Computed values

r2SCAN meta-GGA predicts that BaHfSi3O9 in P-6c2 has a 2p orbital population per O atom (occupied states) of 5.2 and an occupied O 2p band center relative to the valence band maximum of -2.50 eV. r2SCAN+rVV10 predicts that KSrAsCl6 in P312 has a computed direct band gap of 3.87 eV. r2SCAN+rVV10 gives ThN (100) (Fm-3m)/InGaAs2 (001) (P-4m2) [zincblende (100)] a smallest cross-interface atomic separation of 2.28 Å and a dipole-induced potential shift at the interface of -2.06 eV. r2SCAN+SOC gives electrons as charge carriers in LiYbBi in Pnma (remark: The undoped crystal's own electrons and holes change the coefficient by 10 μV/K or more up to 10²⁰ per cm³ at 300 K, up to 10²¹ at 600 K and up to 10²¹ at 900 K, and the second set's often at heavier doping and lower temperature too. Those values hang on the overlap, and on giving electrons and holes the same relaxation time. r2SCAN can close a real gap) a S at carrier concentration 1e+18 cm⁻³ and T = 600 K of -75 μV/K, a S at carrier concentration 1e+19 cm⁻³ and T = 600 K of -75 μV/K, a S at carrier concentration 1e+20 cm⁻³ and T = 600 K of -74 μV/K and a S at carrier concentration 1e+21 cm⁻³ and T = 600 K of -64 μV/K. DFT (PBEsol) gives KLiIn2Se4 in I-4 (remark: without LO-TO splitting) a highest-frequency Γ mode without LO–TO splitting of 222 1/cm. DFT (PBEsol) gives Na3HCl2 in P-3m1 a C13 of 14.60 GPa, a C33 of 42.31 GPa, a C44 of 16.15 GPa, a Poisson's ratio (Voigt–Reuss–Hill average) of 0.263, a speed of sound (longitudinal, polycrystalline) of 4.578 km s⁻¹ and a transverse sound velocity v_t of the polycrystalline aggregate of 2.594 km s⁻¹. DFT (PBEsol) gives Fr2NbSeBr5 in I4mm a mean atomic volume of 35 Å^3/atom. r2SCAN shifted to the HSE06 gap gives PbTiO3 in R-3c a computed onset energy in excess of the band gap E_g of 0.63 eV, a photon energy hν at the 10 per micron onset of direct absorption of 3.87 eV, a 589 nm absorption coefficient due to k-conserving transitions of 0.00 per μm and a limiting efficiency of a 0.5-micrometre-thick solar cell based on the direct absorption spectrum of 2.5 %. r2SCAN meta-GGA predicts that Co18Pt6Cu3Si in P-3m1 has a ρ of 12.15 g/cm³, an E_coh of 4.94 eV per atom and a N(E_F) of 0.51 per eV per atom. r2SCAN meta-GGA predicts that Hf2TaMn3 in R-3m has a net magnetic moment μ of 0.7 μB per atom. PET-OMat-S (machine-learned potential) predicts that CrPd4Au3 in I4/mmm has a mean atomic volume of 16 Å^3/atom. r2SCAN meta-GGA predicts that SbP3O9 in Cc has a d_h of 14.27 pC/N and a largest shear component of the piezoelectric tensor d_ij of 17.8 pC/N.